Q: What does HISS give for tetragonal AgAl3CoNi in #139?
A: The cell volume V is 311.9 Å³ and the number of formula units Z is 4.

Q: What does r2SCAN meta-GGA give for cubic Cu7Ga in #225?
A: The cell volume V is 377.3 Å³, the number of formula units Z is 4 and the volume per atom is 11.79 Å³.